| Formula | Space group | Case | Method | Remark | Result |
|---|---|---|---|---|---|
| tetragonal AlInAs2(100) [zincblende (110)]/cubic Ge(110) junction | - | - | r²SCAN+rVV10 | - | work of separation 2.08 J/m²; shortest distance across 2.45 Å; interface dipole -0.220 eV |
| Sr5Bi3H | I4/mcm | - | r²SCAN+rVV10 | - | nearest neighbours (Sr–H) 2.49 Å; nearest neighbours (Sr–Bi) 3.27 Å |
| tetragonal ordered Cd0.75Zn0.25S | I-42m, tetragonal | - | r2SCAN meta-GGA | - | volume 23.8 Å³ per atom |
| monoclinic Al2TaZr3C2 | Cm, monoclinic | - | r2SCAN meta-GGA | - | density of states within about 0.4 eV of the Fermi level 0.332 states/eV per atom; energy of mixing from Ta2AlC and Zr2AlC in the P63/mmc structure -13.41 meV/atom |
| orthorhombic NbTaCoSb3 | I2_12_12_1, orthorhombic | - | GGA-PBEsol | - | density of states within about 0.4 eV of the Fermi level 0.878 states/eV per atom; spin polarisation near the Fermi level -11.87 %; largest spin moment on one atom 0.625 μB |
| orthorhombic Ga2Ru3Mn | Cmmm, orthorhombic | - | r²SCAN + SOC | - | spin magnetisation 0.36 T |
| AgZn2InTe4 | I-42m | (110) surface | r2SCAN meta-GGA | - | surface energy 0.29 J/m² |
| orthorhombic RuMn5Nb6 | Immm, orthorhombic | - | r2SCAN meta-GGA | - | interband ε2 (3 eV) 29; interband ε2 (5 eV) 19 |
| triclinic CoMn2P3O12 | P-1, triclinic | - | r²SCAN+U shifted to the HSE06 gap | - | refractive index at 589 nm (at 4° from b) 2.12; refractive index at 589 nm (at 3° from a) 2.15; refractive index at 589 nm (nearly perpendicular to the ab plane) 2.58 |
| In2GaBAs4 | Pmm2 | - | GGA-PBEsol | without LO-TO splitting | highest zone-center phonon frequency 542 cm⁻¹ |
| monoclinic zirconia | - | point defect P_O, on the 4e position, fractional coordinates 0.43, 0.17, 0.66 | r²SCAN with HSE06 band edges | further charges may be stable | emission width at 300 K (hole capture at charge -1) 0.60 eV |
| trigonal Li2BaMgP2O8 | P-3, trigonal | temp. 600 K | r2SCAN meta-GGA | - | frequency below which heat is carried in 100 nm grains (50%) 69 cm-1; frequency below which heat is carried in 100 nm grains (90%) 393 cm-1 |